First-principles data

MACE-MPA-0 (machine-learned potential) run on Sr₃AuIn₃Ge₂ in P31m, no. 157, neutral Ge vacancy, 27-atom cell, μi = μi(pure element) finished: defect formation energy = 0.82 eV
DFT-PBEsol run on Hf₂Pt₉Ga in P4/mmm, no. 123, neutral Ga antisite on the Pt site (site 3 of 4), 24-atom cell, μi = μi(pure element) finished: defect formation energy = 1.25 eV
DFT (LDA) run on Bi₂Sb₂S₃Te₃ in C2/m, no. 12, neutral Te vacancy (6-fold site), 30-atom cell, μi = μi(pure element) (remark: doubtful: it includes the strain energy of another functional's geometry) finished: defect formation energy = 1.83 eV
DFT-HSE06 run on BaPdGa in P6₃/mmc, no. 194, neutral Ba vacancy, 24-atom cell, μi = μi(pure element) (remark: doubtful: it includes the strain energy of another functional's geometry) finished: defect formation energy = 2.54 eV
DFT-r2SCAN run on full-Heusler Ni₂ZrSn, neutral Sn vacancy, Sn-rich growth conditions (remark: ends as Ni on Sn's site beside a vacancy of Ni) finished: defect formation energy = 1.51 eV
DFT-r2SCAN run on α-Al₄SiC₄, neutral Si vacancy, Si-rich growth conditions finished: defect formation energy = 6.75 eV
DFT-PBEsol run on LaFeCoB₂ in I4̄m2, no. 119, neutral Fe vacancy, 25-atom cell, μi = μi(pure element) finished: defect formation energy = 3.20 eV
DFT-r2SCAN run on TiVW4N6 in Pm, neutral N vacancy (site 1 of 6), 24-atom cell, from the pure elements finished: defect formation energy = 1.48 eV
r2SCAN+SOC run on Sr₃Pd₄Sb₄ in Immm, no. 71, neutral interstitial Pd, 33-atom cell, μi = μi(pure element) (remark: doubtful: it includes the strain energy of another functional's geometry) finished: defect formation energy = 0.06 eV
DFT-r2SCAN run on GdO₂ in C2/m, no. 12, neutral Gd vacancy, Gd-rich growth conditions finished: defect formation energy = 13.38 eV
DFT-r2SCAN run on NaTi₅Se₈ in C2/m, no. 12, neutral Se vacancy (site 4 of 4), 28-atom cell, μi = μi(pure element) finished: defect formation energy = 3.04 eV
DFT-r2SCAN run on ordered CdS₀.₂₅Se₀.₇₅ in Pmm2, no. 25, neutral F interstitial, 32-atom cell, μi = μi(pure element) finished: defect formation energy = -1.82 eV